First-principles data

With DFT (r2SCAN), we obtain for ordered Si₂.₅Ge₁.₅C in #8 (under 3 GPa pressure) a longest Si–X distance (X = first-shell neighbor) of 2.335 Å and a relative change in volume ΔV/V0 of -2.529 %.